| formula | space group | theory | result |
|---|---|---|---|
| MoCo2Pt | I4/mmm, tetragonal | MACE-MPA-0 (machine-learned potential) | volume of the conventional unit cell 103.6 Å³; number of formula units Z 2 |
| Pd2Ga | Pnma, orthorhombic | BLYP | unit cell volume (Z = 4) 193.7 Å³ |
| K2MgP | P4/nmm, tetragonal | r2SCAN+rVV10 | unit-cell volume 280.3 Å³; number of formula units Z 2 |
| LiSr4B3N6 | Im-3m | GGA-PBEsol | unit cell volume (Z = 2) 402.6 Å³; volume per atom 14.38 Å³ |
| antifluorite K2Te | - | GGA-PBEsol | conventional cell volume 525.3 Å³; number of formula units Z 4 |
| MgGaTlSe2Te2 | C2, monoclinic | AM05 | unit cell volume 437.3 Å³; number of atoms in the cell 14 |
| BaMgLaTaO6 | F-43m, cubic | LDA | volume of the unit cell 500.3 Å³; number of atoms in the cell 40 |
| ScCoSi | P4/nmm, tetragonal | PET-OMat-S (machine-learned potential) | unit cell volume (6 atoms) 91.32 Å³; volume per atom 15.22 Å³ |